Within r2SCAN meta-GGA, Ce3 Li1 S7 Si1 (P6₃, No. 173) is found to have a hull distance of 0.0 meV per atom, an atomisation energy per atom of 5.20 eV atom⁻¹ and a theoretical density of 4.29 g/cm3. When it is measured, the density is 4.338 g/cm³ (hexagonal, calculated from lattice parameters).
Br1 Cl1 N2 Sr4 (P2/m, No. 10) was studied in r2SCAN meta-GGA, where its hull distance equals 4 meV per atom, its atomisation energy per atom equals 4.02 eV atom⁻¹ and its theoretical density equals 4.31 g/cm3.
Within r2SCAN+U, O5 P1 Sr1 V1 (C2/c, No. 15) is found to have a hull distance of 31 meV per atom and a theoretical density of 4.25 g/cm3.
Within r2SCAN+rVV10, Cs2 Pb2 Te3 (C2/c, No. 15) is found to have a hull distance of 4 meV per atom, an atomisation energy per atom of 3.02 eV atom⁻¹, a theoretical density of 5.91 g/cm3 and a formation energy E_f calculated with spin–orbit coupling (SOC) of -0.798 eV atom⁻¹.